Simulation summary

We ran r²SCAN on Zr2Cd [I4/mmm] and found that its unit cell volume is 133.5 Å³ and its number of atoms in the cell is 6.

We ran MACE-MPA-0+D3(BJ) (machine-learned potential) on Bi<sub>3</sub>SbTe<sub>6</sub> [Cm, #8] and found that its unit cell volume (20 atoms) is 667.1 Å³.

When AuAgBi4 [P4/mmm] is calculated with optPBE-vdW, the unit cell volume (Z = 1) is 180.2 Å³ and the volume per atom is 30.04 Å³.

When K<sub>2</sub>AuBr<sub>4</sub> [P4/mmm, #123] is calculated with r²SCAN, the unit cell volume (7 atoms) is 239.5 Å³.

When Rh<sub>2</sub>TiAl [I4/mmm, #139] is calculated with r²SCAN, the unit cell volume is 112.2 Å³ and the number of atoms in the cell is 8.

We ran GGA-PBEsol on LaYAl<sub>2</sub>O<sub>6</sub> [R32, #155] and found that its unit cell volume (hexagonal axes, 30 atoms) is 315.9 Å³ and its volume per atom is 10.53 Å³.

When BaGa<sub>2</sub>GeS<sub>6</sub> (BGGS) [P1, #1] is calculated with r²SCAN, the unit cell volume (Z = 1) is 236.6 Å³.

We ran r2SCAN+SOC on Rh<sub>2</sub>CdIn [P4/mmm, #123] and found that its unit cell volume (Z = 1) is 65.29 Å³ and its volume per atom is 16.32 Å³.

When TiNiSi<sub>2</sub> [Pmn2<sub>1</sub>, #31] is calculated with MACE-MPA-0 (machine-learned potential), the unit cell volume is 103.0 Å³ and the number of formula units Z is 2.

When VCr<sub>7</sub> [P4/mmm, #123] is calculated with OFR2, the unit cell volume (8 atoms) is 90.16 Å³.

When AlTiTaO<sub>6</sub> [P4<sub>2</sub>nm, #102] is calculated with r2SCAN+U, the unit cell volume is 185.9 Å³ and the number of formula units Z is 2.

We ran r²SCAN on Sc<sub>2</sub>Os<sub>3</sub>Co [R-3m, #166] and found that its unit cell volume (hexagonal axes) is 285.0 Å³ and its number of atoms in the cell is 18.

When Pd<sub>5</sub>SnAs [P4/mmm, #123] is calculated with r²SCAN, the unit cell volume is 113.7 Å³ and the number of atoms in the cell is 7.

When Fe<sub>5</sub>B<sub>2</sub> [Cmmm, #65] is calculated with r²SCAN, the unit cell volume is 136.2 Å³ and the number of formula units Z is 2.

We ran r²SCAN on FrCdCl<sub>3</sub> [P6<sub>3</sub>/mmc, #194] and found that its unit cell volume is 315.9 Å³ and its number of atoms in the cell is 10.

When BaCuInS<sub>3</sub> [Pna2<sub>1</sub>, #33] is calculated with r2SCAN+rVV10, the unit cell volume (24 atoms) is 581.5 Å³.

We ran MS2 on Hg3PbS2Se2 [Cmm2] and found that its unit cell volume is 446.9 Å³ and its number of formula units Z is 2.

We ran PET-MAD-S 1.6+D3(BJ) (machine-learned potential) on Na<sub>4</sub>InBr<sub>5</sub> [I4/m, #87] and found that its unit cell volume (20 atoms) is 554.7 Å³.

We ran r²SCAN on Cd<sub>3</sub>Zn<sub>2</sub>Sn [P4/mmm, #123] and found that its unit cell volume is 122.3 Å³ and its number of atoms in the cell is 6.

When Cm<sub>3</sub>TaO<sub>7</sub> [Ama2, #40] is calculated with r²SCAN, the unit cell volume (44 atoms) is 634.9 Å³ and the volume per atom is 14.43 Å³.

We ran r2SCAN+rVV10 on Ba<sub>3</sub>P<sub>14</sub> [P3, #143] and found that its unit cell volume (Z = 1) is 436.4 Å³.

When Ti<sub>2</sub>NbPtN [P4/mmm, #123] is calculated with r²SCAN, the unit cell volume is 70.30 Å³ and the number of atoms in the cell is 5.

When Ba<sub>2</sub>SnGeO<sub>6</sub> [P4/mmm, #123] is calculated with MACE-MPA-0 (machine-learned potential), the unit cell volume is 136.4 Å³, the number of formula units Z is 1 and the volume per atom is 13.64 Å³.

We ran GGA-PBEsol on CsPbClF2 [P3m1] and found that its unit cell volume is 127.0 Å³ and its number of formula units Z is 1.

We ran r²SCAN on ReCoP [Pnma, #62] and found that its unit cell volume (Z = 4) is 140.6 Å³.

When MgZn<sub>4</sub>Se<sub>2</sub>Te<sub>3</sub> [R3m, #160] is calculated with HSE, the unit cell volume (hexagonal axes) is 821.0 Å³ and the number of atoms in the cell is 30.

We ran r²SCAN on Tl2HgSiSe4 [I-42m] and found that its unit cell volume (Z = 2) is 443.4 Å³ and its volume per atom is 27.71 Å³.

We ran r2SCAN+rVV10 on LaCoPdP<sub>2</sub> [P4/nmm, #129] and found that its unit cell volume (Z = 2) is 161.0 Å³.

We ran r²SCAN on Hf2Sn4Ta2O13 [C2221] and found that its unit cell volume (84 atoms) is 1219 Å³.

We ran SevenNet-0 (machine-learned potential) on ScInSi<sub>2</sub>O<sub>7</sub> [C2/c, #15] and found that its unit cell volume is 533.8 Å³ and its number of atoms in the cell is 44.

When Fe7Ru [Im-3m] is calculated with GGA-PBEsol, the unit cell volume is 182.0 Å³ and the number of formula units Z is 2.

We ran SCAN+rVV10 on ScPtRhZn [I-4m2] and found that its unit cell volume is 118.8 Å³ and its number of atoms in the cell is 8.